Formula & Space group & Method & Mean interband ε″ (800–2500 nm) \\
\hline
GdOs2Al2B & P4/mmm & r2SCAN meta-GGA & 26 \\
AsCCr$_2$ & P6$_3$/mmc & r2SCAN meta-GGA & 28 \\